Calculated properties

Sr2Mg3Al (P63/mmc) by r²SCAN => volume of the conventional unit cell 345.8 Å³, number of atoms in the cell 12